Calculated properties

Q: What does HSE give for orthorhombic barium strontium calcium antimonide BaSr₃Ca₄Sb₄ (Amm2)?
A: The volume of the unit cell is 852.2 Å³ and the number of formula units Z is 2.

Task: estimate the r²SCAN result for orthorhombic SrI₂·H₂O (Pnma).
Answer: volume of the unit cell 571.0 Å³ and number of formula units Z 4

Q: What does r2SCAN+rVV10 give for monoclinic silver hafnium fluoride Ag₅Hf₂F₁₃ (C2/m)?
A: The unit cell volume (40 atoms) is 568.4 Å³.

Q: What does GGA-PBE give for orthorhombic La-Co-Sn compound La₃Co₂Sn₇ (Cmmm)?
A: The conventional cell volume (24 atoms) is 599.5 Å³.

Task: estimate the r²SCAN result for tetragonal zirconium titanium germanide ZrTi₃Ge₂ (I4mm).
Answer: unit cell volume 208.4 Å³ and number of atoms in the cell 12

Task: estimate the HSE result for monoclinic Cu₁₂Zn₆ZrGe₅Se₂₄ (C2).
Answer: cell volume V (Z = 2) 2145 Å³

Task: estimate the r²SCAN result for cubic Na-Ir-Al compound NaIrAl₂ (Fm-3m).
Answer: unit cell volume 240.8 Å³ and number of formula units Z 4

Task: estimate the HISS result for tetragonal Sc-Au-Cu-Ag compound Sc₄Au₄Cu₃Ag (I4mm).
Answer: unit-cell volume 413.3 Å³, number of formula units Z 2 and volume per atom 17.22 Å³

Q: What does r²SCAN give for Pd2Ag5Al (Pbam)?
A: The unit cell volume (16 atoms) is 260.0 Å³.

Q: What does vdW-DF2 give for orthorhombic cesium thulium cadmium telluride CsTmCdTe₃ (Cmcm)?
A: The unit cell volume is 976.1 Å³ and the number of formula units Z is 4.

Task: estimate the GGA-PBE result for trigonal MgZnSSe (P3m1).
Answer: conventional cell volume (4 atoms) 93.53 Å³

Task: estimate the GGA-PBEsol result for trigonal cadmium mercury zinc sulfide Cd₂HgZnS₄ (P3m1).
Answer: unit cell volume 188.3 Å³ and number of formula units Z 1